Calculated properties

Q: What does HISS give for Li3TaSe2Te2 (Cmm2)?
A: The lowest optical phonon at the zone centre (negative if imaginary) is 41.41 cm⁻¹.

Q: What does r2SCAN meta-GGA give for the (101) surface of CaBe2Ge2-type CeNi2As2?
A: The surface energy is 1.10 J/m2.

Q: What does r²SCAN+rVV10 give for MgO(110) with a Co(0001) overlayer (remark: this method failed a lab check: a work of adhesion's change between two substrates)?
A: The work of separation is 1.86 J/m², the work of adhesion (at most twice the metal's surface energy) is 1.86 J/m² and the contact angle is 106 degrees.

Q: What does r2SCAN meta-GGA give for ScZrCS (P63mc)?
A: The bulk modulus is 153 GPa.

Task: estimate the r²SCAN+rVV10 result for amorphous (Ta2O5)0.429(BaO)0.571 (remark: a learned potential made the glass; this method failed its lab check; its conductivities tend to be low).
Answer: Allen-Feldman thermal conductivity (600 K) 0.538 W/(m K)

Task: estimate the Boltzmann equation in r²SCAN+U result for Ho2NiMnO6 double perovskite (remark: without scattering by spins).
Answer: ratio of the best direction's lattice thermal conductivity to the worst's at 300 K by the Boltzmann equation in r2SCAN+U 1.11, lattice thermal conductivity in its worst direction at 300 K by the Boltzmann equation in r2SCAN+U 6.75 W/(m K) and mean lattice thermal conductivity in r2SCAN+U at 300 K 7.13 W/(m K)

Task: estimate the HSE06 + SOC result for n-type carriers in CaCu2O4 (Pmna).
Answer: Seebeck coefficient at 900 K (doping 1e+18 per cm³) -816 μV/K, Seebeck coefficient at 900 K (doping 1e+19 per cm³) -618 μV/K, Seebeck coefficient at 900 K (doping 1e+20 per cm³) -419 μV/K and Seebeck coefficient at 900 K (doping 1e+21 per cm³) -223 μV/K

Task: estimate the HSE06 hybrid DFT result for CaAl2Se4 (R-3m).
Answer: computed band gap 1.64 eV